Calculated properties

With vdW-DF3-opt2, we obtain for InTe-II (remark: the same as its TO mode, since it is a metal in this method) a LO phonon frequency at Γ of 86.3 1/cm.